First-principles data

1. orthorhombic CrPd4Ag (space group Pmmm, orthorhombic): r²SCAN electrons per atom (filled shells, Cr 3d) 4.8, band centre from the Fermi level (filled shells, Cr 3d) -1.81 eV, electrons per atom (filled shells, Pd 4d) 9.4, band centre from the Fermi level (filled shells, Pd 4d) -2.47 eV, electrons per atom (filled shells, Ag 4d) 9.8, band centre from the Fermi level (filled shells, Ag 4d) -4.30 eV
2. Zr3I2Br4 (space group P3m1): r²SCAN+rVV10 electrons per atom (filled shells, Zr 4d) 3.0, band centre from the valence band top (filled shells, Zr 4d) -2.79 eV, electrons per atom (filled shells, I 5p) 5.1, band centre from the valence band top (filled shells, I 5p) -4.66 eV, electrons per atom (filled shells, Br 4p) 5.2, band centre from the valence band top (filled shells, Br 4p) -5.66 eV
3. cubic Ba5Pd6Ge6 (space group Im-3m, cubic): r²SCAN electrons per atom (filled shells, Ge 4p) 3.3, band centre from the Fermi level (filled shells, Ge 4p) -2.97 eV
4. monoclinic C8H24Br3N4O4Pd (space group C2, monoclinic): r²SCAN+rVV10 electrons per atom (filled shells, N 2p) 3.9, band centre from the Fermi level (filled shells, N 2p) -7.09 eV, electrons per atom (filled shells, H 1s) 0.5, band centre from the Fermi level (filled shells, H 1s) -6.44 eV, electrons per atom (filled shells, Pd 4d) 8.5, band centre from the Fermi level (filled shells, Pd 4d) -4.04 eV
5. monoclinic Rb2SrZn2S4 (space group C2/m, monoclinic): r²SCAN+rVV10 electrons per atom (filled shells, Rb 4p) 6.0, band centre from the valence band top (filled shells, Rb 4p) -10.48 eV, electrons per atom (filled shells, Zn 3d) 10, band centre from the valence band top (filled shells, Zn 3d) -6.23 eV, electrons per atom (filled shells, S 3p) 5.3, band centre from the valence band top (filled shells, S 3p) -1.73 eV
6. monoclinic BaPbMgTe3 (space group P21/m, monoclinic): r²SCAN+rVV10 electrons per atom (filled shells, Ba 5p) 6.0, band centre from the valence band top (filled shells, Ba 5p) -13.17 eV, electrons per atom (filled shells, Pb 6s) 2.0, band centre from the valence band top (filled shells, Pb 6s) -7.04 eV, electrons per atom (filled shells, Pb 6p) 1.8, electrons per atom (filled shells, Te 5s) 1.8
7. monoclinic La6Sn2BiSe3 (space group C2/m, monoclinic): r²SCAN+rVV10 electrons per atom (filled shells, La 5d) 2.0, band centre from the Fermi level (filled shells, La 5d) -2.44 eV, electrons per atom (filled shells, La 4f) 0.2, band centre from the Fermi level (filled shells, La 4f) -1.77 eV, electrons per atom (filled shells, Sn 5s) 1.3, band centre from the Fermi level (filled shells, Sn 5s) -6.69 eV
8. monoclinic Tl3Bi2MnSe6 (space group C2/m, monoclinic): r²SCAN+rVV10 electrons per atom (filled shells, Tl 6s) 1.8, band centre from the Fermi level (filled shells, Tl 6s) -4.76 eV, electrons per atom (filled shells, Tl 6p) 1.1, electrons per atom (filled shells, Bi 6s) 2.0, band centre from the Fermi level (filled shells, Bi 6s) -10.40 eV, electrons per atom (filled shells, Bi 6p) 2.3
9. IF7 (space group Aea2): r²SCAN+rVV10 electrons per atom (filled shells, I 5p) 1.3, band centre from the valence band top (filled shells, I 5p) -6.53 eV, electrons per atom (filled shells, F 2p) 5.5, band centre from the valence band top (filled shells, F 2p) -2.64 eV
10. MnFe14Ga (space group Cmmm): r²SCAN electrons per atom (filled shells, Ga 4p) 2.9, band centre from the Fermi level (filled shells, Ga 4p) -3.78 eV
11. NbMoIrPt (space group Pmmm): r²SCAN electrons per atom (filled shells, Nb 4d) 4.2, band centre from the Fermi level (filled shells, Nb 4d) -2.94 eV, electrons per atom (filled shells, Mo 4d) 5.2, band centre from the Fermi level (filled shells, Mo 4d) -2.65 eV, electrons per atom (filled shells, Ir 5d) 7.9, band centre from the Fermi level (filled shells, Ir 5d) -3.37 eV
12. Sc2Ir2Ga3Al (space group Cm): r²SCAN electrons per atom (filled shells, Ga 4p) 2.3, band centre from the Fermi level (filled shells, Ga 4p) -3.40 eV, electrons per atom (filled shells, Al 3p) 2.2, band centre from the Fermi level (filled shells, Al 3p) -3.48 eV